Computed values

We ran BEEF-vdW on La6Ru6ZnCd2 [#71] (remark: doubtful: it includes the strain energy of another functional's geometry) and found that its mixing enthalpy with respect to Immm La2Ru2Zn and Immm La2Ru2Cd is 4.191 meV per atom.